Simulation summary

Q: What does r2SCAN+rVV10 give for La4BiAsSe2 in P2/m?
A: The ε_2^inter(3 eV) is 7.2 and the ε_2^inter(5 eV) is 7.8.

Task: estimate the r²SCAN result for monoclinic Pd8Pt2Sn in C2/m, No. 12.
Answer: formation energy -0.2 eV per atom

Q: What does r²SCAN give for Sc5Co4In in P4/mmm?
A: The bulk modulus K is 91 GPa.

Q: What does HISS give for tetragonal ZnGa2SiAs4 in I-42m, No. 121 ((100)-plane biaxial strain: -1%)?
A: The softest optical mode frequency at q = 0 (negative if unstable) is 87.27 cm⁻¹.

Q: What does r2SCAN with HSE06 band edges give for a K_Ba center in monoclinic BaBi2B4O10 in P21/c, No. 14 (growth conditions giving the lowest defect formation energy) (remark: further charges may be stable)?
A: The defect formation energy with E_F halfway between the VBM and CBM is -0.23 eV.

Task: estimate the r2SCAN with HSE06 band edges result for an O_F center in orthorhombic SrVO2(SeO3)F in Pbca, No. 61 (growth conditions giving the lowest defect formation energy).
Answer: formation energy at the VBM for charge state +1 -0.44 eV and formation energy at the VBM for charge state -1 3.37 eV

Q: What does HSE06 with spin–orbit coupling give for holes in RbLaW2O8 in C2/m (remark: The holes are so heavy that they may hop rather than move in bands, which the calculation assumes)?
A: The thermoelectric power (TEP) at 900 K with doping of 1e+18 per cubic centimetre is 799 uV/K, the thermoelectric power (TEP) at 900 K with doping of 1e+19 per cubic centimetre is 601 uV/K, the thermoelectric power (TEP) at 900 K with doping of 1e+20 per cubic centimetre is 403 uV/K and the thermoelectric power (TEP) at 900 K with doping of 1e+21 per cubic centimetre is 206 uV/K.

Q: What does r2SCAN+U+rVV10 give for orthorhombic MnV2O5(010) in Cmcm, No. 63?
A: The surface energy per unit area is 0.9 J m⁻².

Q: What does r2SCAN+rVV10 give for monoclinic C14H10N2O5Zn in P2/c, No. 13?
A: The energy above the convex hull is 231 meV per atom, the cohesive energy per atom is 5.23 eV per atom and the theoretical density is 1.85 g/cm³.

Task: estimate the r²SCAN result for tetragonal BaZn2SnGe in I4mm, No. 107.
Answer: ε_2^inter(3 eV) 17 and ε_2^inter(5 eV) 6.0

Task: estimate the r2SCAN+rVV10 result for monoclinic GaSc3SeTe5 in Pm, No. 6.
Answer: V/N 29 Å3/atom

Q: What does r²SCAN give for orthorhombic SrPdIn in Pnma, No. 62?
A: The TCR at 300 K is 0.34 % per K, the specific electrical resistance at 77 K is 5.2 uOhm cm, the 8 nm wire resistivity at 300 K along the best of three axes is 24 uOhm cm, the current-weighted electron mean free path at 300 K is 8.5 nm, the Drude scattering time τ at 300 K is 13 fs and the Wiedemann–Franz estimate of κ_e at T = 300 K is 29 W/(m K).